HSE06 gives cobalt monoboride (CoB) (Pnma, orthorhombic) a lowest optical phonon at the zone centre (negative if imaginary) of 197.1 cm⁻¹.
SevenNet-0 (machine-learned potential) gives BaCl₂N₆Sr (Pm, monoclinic) a bulk modulus of 32 GPa.
rVV10 gives a sheet of α-ZrNCl (Pmmn) (1 layer) a cleavage energy of 0.27 J/m².
r²SCAN predicts that the (001) surface of CaAlTaO5 (C2/c) (ending in half a plane of CaAlO over O, from the bulk band edges) has a surface ionization energy of 6.99 eV.
PBEsol+DMFT gives Co₂Ir₂Mn₃Pt (Fmm2, orthorhombic) (remark: not the ground state) a largest lasting moment of a d shell in the paramagnet of 2.628 μB and a largest instantaneous moment of a d shell of 3.091 μB.
r2SCAN shifted to the HSE06 gap predicts that Nb2Ir2InBi (I-42d) has a refractive index at 589 nm (across c) of 6.08 and a refractive index at 589 nm (along c) of 6.30.
r2SCAN+rVV10 gives 3C-Ag (111) on a monoclinic YTaO₄ (010) substrate a shortest distance across of 2.48 Å and an interface dipole of 0.509 eV.
GGA-PBEsol gives silver aluminium sulfide (AgAlS₂) (Amm2, orthorhombic) a density of states within about 0.4 eV of the Fermi level of 0.117 states/eV per atom.
HSE06+SOC gives the ZnS₀.₆₂₅Se₀.₃₇₅/MgS heterojunction grown on ZnS₀.₃₇₅Se₀.₆₂₅(001) an electron barrier from the first layer into the second of 0.418 eV, a hole barrier from the first layer into the second of 1.345 eV, a calculated first layer's gap of 2.791 eV and a calculated second layer's gap of 4.555 eV.
r²SCAN predicts that the (101) surface of Al₂IrO₆ (Pnnm, orthorhombic) has a surface ionization energy of 7.06 eV.
HSE06 predicts that the (101) surface of calcium arsenate fluoride (Ca₅(AsO₄)₃F) (P1̄, triclinic) (half a layer of O termination above Ca, half a layer of O and O, from the bulk band edges) has a surface electron affinity of 1.38 eV.
r²SCAN predicts that Ti4Co5Ni (P4/mmm) has a field gradient Vzz (Ni) of -5.33 ×10²¹ V/m², a field gradient's asymmetry (Ni) of 0.00, a quadrupole coupling size (Ni) of 20.9 MHz and a highest NQR line (Ni) of 10.4 MHz.
r²SCAN gives Ce₄N₃O (Cmmm, orthorhombic) a states at the Fermi level per eV per atom of its element (Ce 5d) of 0.26, a states at the Fermi level per eV per atom of its element (Ce 4f) of 0.76, a states at the Fermi level per eV per atom of its element (O 2p) of 0.016 and a states at the Fermi level per eV per atom of its element (N 2p) of 0.026.
r²SCAN gives Al₂Ni₆Zr₃ (P6̄m2, hexagonal) a density of 7.12 g/cm³, an energy above competing phases of 61 meV/atom, a cohesive energy of 5.25 eV/atom and a states at Fermi level of 0.75 per eV per atom.
r²SCAN predicts that CaF₆LiRb₂ (P4/mmm, tetragonal) has a magnetisation of 0.074 T and a spin polarisation at Fermi level of -100 %.
r2SCAN+rVV10 with HSE06 band edges predicts that the orthorhombic Ca₂Ge (011)/rhombohedral LaAlO₃ (112̄0) interface has a valence offset (film less substrate) of 4.43 eV and a conduction offset (film less substrate) of -0.12 eV.
HSE06 gives Co3Pd2 (P-6m2) (remark: doubtful: it includes the strain energy of another functional's geometry) a formation energy of -0.07 eV per atom.
r²SCAN gives FeP₂Zr₂ (C2/m, monoclinic) a mean Bader charge (Zr) of 1.66 e, a mean Bader charge (Fe) of -0.24 e and a mean Bader charge (P) of -1.54 e.
HSE06 gives Cl₇Cs₂Mn (I4/mmm, tetragonal) a calculated least direct gap of 2.77 eV, a density of 2.92 g/cm³ and an energy above competing phases of 45 meV/atom.
r²SCAN gives AsGaIn₂Sb₂ (P3m1, trigonal) ((0001) in-plane biaxial strain of +0.75%) a volume of 31.2 Å³ per atom.
MACE-MPA-0 (machine-learned potential) predicts that Hf₂RuTi₂ (R3̄m, rhombohedral) has a formation energy of -0.34 eV per atom.
r2SCAN shifted to the HSE06 gap gives CsO₄PmSi (P2₁/m, monoclinic) a refractive index at long wavelengths of 1.71, an electronic permittivity of 2.92, a refractive index at 589 nm of 1.73, a birefringence at long wavelengths of 0.035, a birefringence at 589 nm of 0.036 and a Abbe number of 54.
r²SCAN predicts that Ge₃La₅N₉ (Aea2, orthorhombic) has an electron density of states mass of 2.8 m_e, an effective density of conduction states at 300 K of 1.2e+20 per cm³, a distance to the next conduction band of 0.00 eV, a hole mass of 2.0 m_e, a hole density of states mass of 1.8 m_e and an effective density of valence states at 300 K of 6.2e+19 per cm³.
r2SCAN+U predicts that CoFeNiO₄ (Imma, orthorhombic) (T/K = 600) has a frequency below which heat is carried (50%) of 87 cm-1 and a frequency below which heat is carried (90%) of 243 cm-1.
r²SCAN gives Pd4Se (P-421c) a highest mode slope of 3.2 cm-1/GPa, a highest mode Gruneisen parameter of 2.22, a least Gruneisen parameter of modes from 50 cm-1 of 1.3 and a bulk modulus of 149 GPa.
r²SCAN predicts that Ga₄MgY (P6̄m2, hexagonal) has a states at the Fermi level of 0.26 per eV per atom.
MACE-MPA-0 (machine-learned potential) gives In5GaTe8 (I-4) a formation energy of -0.29 eV per atom.
r2SCAN+U predicts that CdCr₂O₁₄P₄ (P1̄, triclinic) has a formation energy of -2.40 eV per atom.
PET-OMat-S (machine-learned potential) predicts that Cd₂MgSSe₂ (P3m1, trigonal) has a lowest optical phonon at the zone centre (negative if imaginary) of 45.06 cm⁻¹.
r²SCAN predicts that TiCo4In (F-43m) has a mean Bader basin volume (Ti) of 10.5 Å³, a mean Bader basin volume (Co) of 12.9 Å³ and a mean Bader basin volume (In) of 16.8 Å³.
HSE06 predicts that RbAc2NpO6(O2) (P2/m) has a calculated band gap of 2.22 eV.
a search for hops corrected in HSE06 (with a learned potential, which alone relaxed some or all structures) gives In₂O₇Ti₂ (C2/m, monoclinic) (ion: H, by: interstitial, directions: 3) a migration barrier for interstitial H in all three directions, by HSE06 of 0.856 eV.